DFT results

Formula	Theory	Interface energy [J/m²]
film of TaSi₂ on 3C-SiC(100)	DFT-r2SCAN	2.93
film of Ca₅Au₂ on O-terminated diamond(110)	DFT-r2SCAN	-2.01
film of NiSi₂ on Ga₂AsP(110)	DFT-r2SCAN	0.975
film of La₂Sn₅ on Ga₂AsSb(001)	DFT-r2SCAN	-0.01
Zr2Pd on AlGaAs2(110)	DFT-r2SCAN	-0.06
film of AuGa₂ on Ge(111)	DFT-r2SCAN	0.36
film of Pt₂Si on Si(100), with interfacial La	DFT-r2SCAN	0.10
NiAl on AlGaAs2(110)	DFT-r2SCAN	1.35
film of WIr on SiGe(100)	DFT-r2SCAN	0.38
ZrAg on AlN(0001)	DFT-r2SCAN	2.12
film of W₅Si₃ on GaAs(110)	DFT-r2SCAN	1.65
NbIr3 on GaN(000-1)	DFT-r2SCAN	1.69